DFT results

Cl3F3In2Np [Amm2] / DFT (r2SCAN) / electron mass (along a): 50 m_e
Mn3PaSe6 [R3] / DFT (r2SCAN) / mean Bader basin volume (Mn): 12.3 Å³ / mean Bader basin volume (Pa): 20.1 Å³ / mean Bader basin volume (Se): 30.5 Å³
AlGeTe2 [R-3m] / DFT (r2SCAN) / density of states within about 0.2 eV of the Fermi level: 0.317 states/eV per atom / mean Fermi velocity: 8.243 10⁵ m/s
BaRh2P2 [I4/mmm] / DFT (r2SCAN) / resistivity at 300 K (a): 32 μΩ cm / resistivity at 300 K (c): 48 μΩ cm
BaCl5Gd [C2/c] / r2SCAN+rVV10 / effective density of valence states at 300 K: 2.6e+19 per cm³ / distance to the next valence band of its spin: 0.33 eV / distance to the valence top of the other spin: 0.06 eV
KLaBr4 [P4/mmm] / LDA+SOC / computed band gap: 2.59 eV
La3U2O10 [P1] / r2SCAN+U / magnetic moment: 0.07 μB/atom
HgI2O2Pb2 [C2/m] / r2SCAN+rVV10 shifted to the HSE06 gap / refractive index at 589 nm (nearly perpendicular to the ab plane): 2.54 / refractive index at 589 nm (along b): 2.62 / refractive index at 589 nm (at 7° from a): 2.79
Cu4LuO8Sc [I-4] / vdW-DF2 (remark: doubtful: it includes the strain energy of another functional's geometry) / energy of mixing from ScCu2O4 and LuCu2O4 in the I41/a structure: 1.514 meV/atom
Br2PaTe2 [C2/m] / r2SCAN+rVV10 / mean Bader charge (Pa): 2.04 e / mean Bader charge (Te): -0.42 e / mean Bader charge (Br): -0.60 e
BeGdKS3 [Cmcm] / hybrid DFT (HSE06) / computed least direct gap: 3.64 eV
ClHfI2 [Ama2] / vdW-DF (remark: doubtful) / density of states within about 0.4 eV of the Fermi level: 0.519 states/eV per atom